Calculations on monoclinic K2NpI4Cl2 [C2/m] with r2SCAN+rVV10 yield an E_above_hull of 37 meV per atom, a cohesive energy of 3.38 eV/atom, a density of 4.32 g/cm³ and a formation energy E_f calculated with spin–orbit coupling (SOC) of -1.681 eV/atom.
Calculations on monoclinic La2Au2Al [C2/m] with r²SCAN yield a bare plasma frequency ω_pl of 2.78 eV, an rms electron group velocity at E_F of 3.01 ×10⁵ m/s, a ρλ of 20.9 ×10⁻¹⁶ Ω m², a minimum plasma frequency of 2.50 eV, a maximum plasma frequency of 3.22 eV and a resistivity × MFP along the best axis of 16.0 ×10⁻¹⁶ Ω m².
With HSE06 + SOC, we obtain for tetragonal BaCdSbF [P4/nmm] a σ/τ (undoped, 600 K) of 0.0097 ×10¹⁸ per Ω m s and a σ/τ (undoped, 900 K) of 0.14 ×10¹⁸ per Ω m s.
With r2SCAN+U+rVV10 and HSE06, we obtain for α-CrF4 [P42/mnm] a strongest IR peak position of 523 1/cm, an integrated IR intensity (strongest peak) of 715 km/mol, a ΣI_IR of 1811 km/mol and a largest ω_LO among the polar modes of 845 1/cm.
Calculations on monoclinic Sn3Si13 [Pm] with PBEsol yield a calculated electronic gap between occupied and empty levels of 0.000 eV.
Calculations on rhombohedral Sb2TeS2 [R-3m] with r2SCAN+rVV10 yield an occupation n_5s per Sb atom of 1.9, a barycentre of the filled part of the Sb 5s band referenced to the valence band edge E_v of -8.45 eV, an occupation n_5p per Sb atom of 2.5, an occupation n_5s per Te atom of 1.8, a barycentre of the filled part of the Te 5s band referenced to the valence band edge E_v of -10.90 eV and an occupation n_5p per Te atom of 4.4.
Calculations on cubic Mn3IrGe [P213] with r²SCAN yield a N(E_F) of 0.47 per eV per atom.
With r2SCAN+U, we obtain for orthorhombic Co2O(AsO4) [Pnnm] a largest local spin moment inside an integration sphere of 2.38 μB, a splitting between spin-up and spin-down bands averaged over the top 1 eV of filled states of 0.017 eV, a mean spin-splitting energy over the first 1 eV of the unoccupied bands of 0.009 eV and an energy change from the most favourable altermagnetic order to the most favourable competing order of 1.0 meV per magnetic atom.
Calculations on a (010)-oriented orthorhombic CaAgPO4 surface [Cmcm] (terminated by a half layer of O over Ag, from the bulk band edges) with r²SCAN yield a surface electron affinity χ of 4.00 eV.
With r2SCAN+U, we obtain for monoclinic FeH2P2O7 [C2/c] a DOS effective mass m_d* of the conduction band of 21 m0, a 300 K effective density of conduction-band states N_C of 2.5e+21 cm^-3, an energy separation to the next conduction band of the same spin of 0.00 eV, a hole density-of-states effective mass of 28 m0, an effective density of states in the valence band at room temperature of 3.8e+21 cm^-3 and an energy separation to the next valence band of the same spin of 0.00 eV.
With HISS, we obtain for tetragonal Ta3NbCr2 [P4/mmm] a volume of 15.8 Å³/atom.
With HSE06, we obtain for orthorhombic Zn2BiSbN4 [Pmn21] a density of 7.375 g/cm³, a mean nearest-neighbour (NN) spacing of 2.041 Å, an a of 7.384 Å, a lattice parameter b of 5.735 Å, a length of lattice vector c of 5.503 Å and an average distance between Zn and its 4 nearest neighbours of 2.089 Å.
With r²SCAN, we obtain for a (100)-oriented cubic TiNiCuIn surface [F-43m] (terminated by NiCu over TiIn and, on the other side, terminated by TiIn over NiCu) a mean surface energy γ of 2.02 J m⁻² and a mean direction-averaged surface stress (tensile positive) of 2.8 N/m.
With HSE06, we obtain for an Au vacancy (V_Au) in orthorhombic Au2(SeO3)2(SeO4) [Cmc21] a (+/-) level relative to the valence band maximum of 2.20 eV and a (+/-) level's depth below the conduction band minimum of 0.47 eV.
Calculations on orthorhombic VMoS4 [Amm2] with HSE06+D3(BJ) yield a density of states N(E) averaged over approximately E_F ± 0.2 eV of 0.295 states/eV per atom.
Calculations on trigonal Ca2MnAl2GeSi2 [P3m1] with r²SCAN yield a G-modulus of 35 GPa and a modulus of elasticity in tension of 88 GPa.
Calculations on rhombohedral La7IrI12 [R-3] with r2SCAN+rVV10 yield an E_above_hull of 16 meV per atom, a cohesive energy of 4.32 eV/atom, a density of 5.43 g/cm³ and a formation energy E_f calculated with spin–orbit coupling (SOC) of -1.576 eV/atom.
With r²SCAN, we obtain for rhombohedral Ni3Se2 [R32] a λ_ep of 0.15, a percentage of the electron-phonon coupling constant λ from the three lowest branches of 26 %, a superconducting T_c of 0.00 K, a superconducting critical temperature T_c (anisotropic calculation) of 0.00 K, a renormalized Sommerfeld coefficient γ_0(1 + λ_ep) of 6.0 mJ/(K² mol of formula units) and an electronic density of states N(E_F) for both spin directions of 0.44 per eV per atom.
With r2SCAN+rVV10, we obtain for triclinic BaSiTe3 [P-1] an elastic constant C44 of 11.4 GPa, an elastic constant C55 of 13.8 GPa, an elastic constant C66 of 12.6 GPa, an elastic constant C14 of 0.3 GPa, an elastic constant C15 of -6.8 GPa and an elastic constant C16 of -3.4 GPa.
With PET-OMAD-S (machine-learned potential), we obtain for tetragonal Zr4PdAu [I422] a frequency of the lowest Γ-point optical mode (negative values denote imaginary frequencies) of 61.21 1/cm.
With PBEsol+DMFT at 600 K with a fixed double counting, paramagnetic, we obtain for Ti6V9Al [Pm-3m] (double counting: fixed, bands: pbesol, kelvin: 600) a DMFT-calculated electronic gap of the paramagnet of 0.0 eV, a DMFT mass enhancement of 1.62, a γ_DMFT per f.u. of 136.3 mJ/(mol K²), a largest screened local moment along one axis from paramagnetic DMFT of 0.93 μB and a largest instantaneous local magnetic moment along one axis from DMFT of 2.15 μB.
Calculations on monoclinic Ra2OAtF [C2/m] with r2SCAN+rVV10 yield a formation enthalpy of -2.88 eV/atom.
Calculations on a film of cubic lithium chloride (100) on hexagonal gallium nitride (10-10) with r2SCAN+rVV10 yield a work of separation per unit area of 0.756 J m⁻², a shortest interfacial contact distance of 1.93 Å and an interface dipole potential step ΔV of -0.915 eV.
Calculations on BaZnMnF7 [P21/c] with r2SCAN+U yield a G-modulus of 27.2 GPa, a modulus of elasticity in tension of 71.2 GPa, a Poisson's ratio of 0.31, a density of 4.89 g/cm³, a bulk modulus under hydrostatic loading of 61.6 GPa and a universal anisotropy factor A_U of 0.54.